Computed values

According to PBE, TiPtTe₄ in P2/m has a net moment of 0.24 μB/formula unit.
At the r²SCAN level, Fe₃B₂ in Immm shows a net moment of 6.90 μB/formula unit.
At the r²SCAN level, Sc₃ReB₇ in Cmcm (remark: the magnetic order is undecided) shows a net moment of 0.47 μB/formula unit.
At the r2SCAN+U level, VSb₄O₁₂ in P1 shows a net moment of 1.00 μB/formula unit.